First-principles data

Formula, Space group, Case, Theory, Remark, Result, measured
MgTi4InN2, P-6m2, -, DFT (r2SCAN), "metallic, and in good metals electrons carry most of the heat", electronic thermal conductivity by Wiedemann Franz at 300 K 11 W/(m K); bulk over shear modulus 1.42; longitudinal sound speed 6.88 km/s; transverse sound speed 4.15 km/s; mean sound speed 4.58 km/s; Debye temperature 560 K; minimum lattice thermal conductivity 1.4 W/(m K), -
Pd2TaIn, P4/mmm, -, DFT (r2SCAN), "metallic, and in good metals electrons carry most of the heat", electronic thermal conductivity by Wiedemann Franz at 300 K (PBEsol) 38 W/(m K); bulk over shear modulus 3.05; longitudinal sound speed 4.37 km/s; transverse sound speed 2.09 km/s; mean sound speed 2.35 km/s; Debye temperature 273 K; minimum lattice thermal conductivity 0.73 W/(m K), -
TaNb2Si6, C222, -, DFT (r2SCAN), "metallic, and in good metals electrons carry most of the heat", electronic thermal conductivity by Wiedemann Franz at 300 K 24 W/(m K); bulk over shear modulus 1.22; longitudinal sound speed 7.61 km/s; transverse sound speed 4.76 km/s; mean sound speed 5.24 km/s; Debye temperature 640 K; minimum lattice thermal conductivity 1.6 W/(m K), -
Ti6O, P-31m, 300 K, DFT (r2SCAN), "metallic, and in good metals electrons carry most of the heat; the lattice part leaves out scattering by electrons, so may be too high", electronic thermal conductivity by Wiedemann Franz at 300 K 11 W/(m K); lattice thermal conductivity 15 W/(m K); isotopically pure lattice thermal conductivity 16 W/(m K); lattice thermal conductivity in 100 nm grains 11 W/(m K); lattice thermal diffusivity 6.3 mm²/s; isochoric heat capacity 2.38 MJ/(m³ K); heat capacity weighted anharmonic linewidth percent of frequency 0.62, Ti6O (phase not stated): thermal conductivity 4.39 W/(m K) (300 to 1100 K)
Ti2NbSb, P4/mmm, -, DFT (r2SCAN), "metallic, and in good metals electrons carry most of the heat", electronic thermal conductivity by Wiedemann Franz at 300 K 27 W/(m K); bulk over shear modulus 1.87; longitudinal sound speed 5.72 km/s; transverse sound speed 3.20 km/s; mean sound speed 3.56 km/s; Debye temperature 404 K; minimum lattice thermal conductivity 0.98 W/(m K), -
MgZnIn, F-43m, -, DFT (r2SCAN), "metallic, and in good metals electrons carry most of the heat", electronic thermal conductivity by Wiedemann Franz at 300 K 120 W/(m K); bulk over shear modulus 1.76; longitudinal sound speed 4.24 km/s; transverse sound speed 2.41 km/s; mean sound speed 2.68 km/s; Debye temperature 287 K; minimum lattice thermal conductivity 0.65 W/(m K), -
Zr4CO, Pnc2, -, DFT (r2SCAN), "metallic, and in good metals electrons carry most of the heat", electronic thermal conductivity by Wiedemann Franz at 300 K 4.9 W/(m K); bulk over shear modulus 2.07; longitudinal sound speed 6.33 km/s; transverse sound speed 3.43 km/s; mean sound speed 3.83 km/s; Debye temperature 448 K; minimum lattice thermal conductivity 1.1 W/(m K), -
ScBe5, P6/mmm, -, DFT (r2SCAN), "metallic, and in good metals electrons carry most of the heat", electronic thermal conductivity by Wiedemann Franz at 300 K 76 W/(m K); bulk over shear modulus 1.00; longitudinal sound speed 10.4 km/s; transverse sound speed 6.82 km/s; mean sound speed 7.47 km/s; Debye temperature 1019 K; minimum lattice thermal conductivity 2.8 W/(m K), -